First-principles data

| Formula | Space group | System | Method | Remark | Result | experiment |
|---|---|---|---|---|---|---|
| a-Hf-Ba-Al-O (cation ratio Hf:Ba:Al = 66:18:16) | - | - | r2SCAN+rVV10 | a learned potential made the glass | material density 7.70 g cm⁻³ | - |
| Ti₅Mn₄Co | P4/mmm, no. 123 | - | r²SCAN | - | D_calc 6.40 g cm⁻³ | - |
| ordered In₀.₂Ga₀.₂Al₀.₆As₀.₆Sb₀.₄ | C222, no. 21 | - | HSE06 | - | D_calc 4.613 g cm⁻³; ⟨dNN⟩ 2.549 angstrom; lattice parameter along the a axis 5.956 angstrom; b 29.74 angstrom; unit-cell edge length c 5.965 angstrom; average distance from Ga to its 4 nearest neighbors 2.489 angstrom | - |
| a-Al-Si-Hf-O (cation ratio Al:Si:Hf = 47:33:20) | - | - | r2SCAN+rVV10 | a learned potential made the glass | material density 4.29 g cm⁻³ | - |
| a-Bi-Ta-Nb-O (cation ratio Bi:Ta:Nb = 57:22:21) | - | - | r2SCAN+rVV10 | a learned potential made the glass | material density 7.462 g cm⁻³; E 53.395 GPa; average coordination number of the cations 5.598; bond length (mean) 2.172 angstrom; energy of formation from the elements -2.176 eV per atom | - |
| Co4Ir | Imma | - | r²SCAN | - | D_calc 12.2 g cm⁻³ | - |
| Tb2Ti2O7 | Fd-3m | - | r²SCAN | - | D_calc 6.74 g cm⁻³; formation energy ΔEcp relative to the most competing phases 14 meV per atom | density 6700 kg/m³ |
| Na₁₅Sn₄ReO₁₈F₂ | P1̄, no. 2 | - | r2SCAN+rVV10 | - | D_calc 4.66 g cm⁻³; formation energy ΔEcp relative to the most competing phases 19 meV per atom; cohesive energy 4.35 eV per atom | - |
| PdF4 | R-3 | - | r²SCAN | - | D_calc 4.68 g cm⁻³; cohesive energy 2.81 eV per atom | - |
| Cd₄In₂SiAs₆ | P2₁2₁2₁, no. 19 | no spin | r2SCAN+rVV10 | - | D_calc 5.81 g cm⁻³; cohesive energy 2.73 eV per atom | - |
| MgCrB₄ | Pbam, no. 55 | - | GGA-PBEsol | - | D_calc 3.80 g cm⁻³; formation energy ΔEcp relative to the most competing phases 26 meV per atom; electronic density of states at the Fermi level N(EF) 0.09 per eV per atom | - |
| ReBr₃ (rhenium(III) bromide) | P2₁/m, no. 11 | - | r2SCAN+rVV10 | - | D_calc 6.00 g cm⁻³; formation energy ΔEcp relative to the most competing phases -70 meV per atom; cohesive energy 3.55 eV per atom | ReBr3 (monoclinic): density 6.1 g/cm³ (298 K); ReBr3 (phase not stated): cohesive energy 3.33 eV per atom (heats of formation) |